{"formula": "CuTiO3", "sg": "P-1", "case": "at 300 K", "xc": "r²SCAN", "50% thermal conductivity accumulation frequency at 100 nm grain size [cm-1]": 94, "90% thermal conductivity accumulation frequency at 100 nm grain size [cm-1]": 277}
{"formula": "Mg4Nb2O9", "sg": "P-3c1", "xc": "r²SCAN", "band-gap shift per unit pressure [meV/GPa]": 5.2, "computed hydrostatic deformation potential of the gap (dE_g/dlnV) [eV]": -0.84, "computed aV (lowest direct gap) [eV]": -0.84, "bulk modulus (K) [GPa]": 160}
{"formula": "Ga2SiS", "sg": "I-42d", "case": "Ga vacancy, in the growth that favours it most", "xc": "r2SCAN with HSE06 band edges", "remark": "further charges may be stable", "formation energy for EF in the middle of the band gap [eV]": 1.54}
{"formula": "YWB4", "sg": "P6/mmm", "xc": "PET-OMat-S (machine-learned potential)", "lowest ω_opt(Γ) (< 0 if imaginary) [cm-1]": 142.0}
{"formula": "Ca4AuCu3", "sg": "Pmm2", "xc": "PET-OMat-S (machine-learned potential)", "formation energy [eV/atom]": -0.33}
{"formula": "ScPSe2S2", "sg": "P-1", "xc": "r2SCAN+SOC", "σ/τ in the direction of maximum conductivity at zero doping and T = 900 K [×10¹⁸ per Ω m s]": 0.00072, "electrical conductivity divided by relaxation time (undoped, second-best conducting axis, 900 K) [×10¹⁸ per Ω m s]": 0.00059, "undoped electrical conductivity over relaxation time along the third principal axis at 900 K [×10¹⁸ per Ω m s]": 0.00014}
{"formula": "Cu3Ag", "sg": "P-1", "xc": "r²SCAN", "formation energy [eV/atom]": 0.09}
{"formula": "aluminum selenide", "sg": "Cc", "xc": "r2SCAN+rVV10", "magnetic moment per atom [μB per atom]": 0.00}
{"formula": "Ti2Ge", "sg": "P63/mmc", "xc": "HSE06", "lowest ω_opt(Γ) (< 0 if imaginary) [cm-1]": 149.5}
{"formula": "CaLaGa3", "sg": "Cmcm", "xc": "r²SCAN", "unscreened plasma frequency [eV]": 2.92, "Fermi velocity vF (rms) [×10⁵ m/s]": 3.88, "resistivity–mean free path product (ρλ) [×10⁻¹⁶ Ω m²]": 24.5, "min. plasma freq. [eV]": 1.44, "ħω_p (max) [eV]": 3.50, "electrical resistivity times electron mean free path (ρ·λ) for transport along the best axis [×10⁻¹⁶ Ω m²]": 17.6}
{"formula": "AgMgAsO4", "sg": "I-4", "case": "Cr substitutional on Mg", "xc": "HSE06", "remark": "further charges may be stable", "(+2/+1) thermodynamic transition level above the valence band edge [eV]": 0.25, "(+2/+1) thermodynamic transition level below the conduction band edge [eV]": 3.26, "(+1/0) thermodynamic transition level above the valence band edge [eV]": 2.08, "(+1/0) thermodynamic transition level below the conduction band edge [eV]": 1.44}
{"formula": "BaSnTe2", "sg": "P21/c", "xc": "r2SCAN+rVV10", "Ba rms displacement from equilibrium along a, ⟨u_a²⟩^(1/2), at 298 K [Å]": 0.149, "RMS atomic displacement (Ba, b axis, 298 K) [Å]": 0.144, "rms displacement of Ba along c at 298 K [Å]": 0.124, "Sn rms displacement from equilibrium along a, ⟨u_a²⟩^(1/2), at 298 K [Å]": 0.149, "RMS atomic displacement (Sn, b axis, 298 K) [Å]": 0.154, "rms displacement of Sn along c at 298 K [Å]": 0.169}